Crystal; Symmetry; Theory; vF (rms) [10⁵ m/s]; ħω_p,a [eV]; ħω_p,b [eV]; Unscreened plasma frequency along c [eV]
AcAl4; Imma, No. 74; r²SCAN; 6.76; 5.39; 3.59; 4.01
D022 NbAl3; -; r²SCAN; 3.33; 1.54; 1.54; 1.76
Li2Si; R-3m, No. 166; r²SCAN; 8.06; 4.78; 4.78; 2.43